r2SCAN predicts that Zn13Al16 (space group I-43m) has an energy above the hull (EAH) of 96 meV/atom, a cohesive energy of 2.55 eV per atom, a DOS(EF) of 0.29 per eV per atom, an unenhanced Sommerfeld coefficient γ of 19.7 mJ/(mol K²) and a ρ_calc of 4.62 g/cm^3.
r2SCAN predicts that rhombohedral SrLa₃Ni₈ (space group #160) has an energy above the hull (EAH) of 76 meV/atom, a cohesive energy of 4.41 eV per atom, a DOS(EF) of 0.62 per eV per atom, an unenhanced Sommerfeld coefficient γ of 17.5 mJ/(mol K²) and a ρ_calc of 8.27 g/cm^3.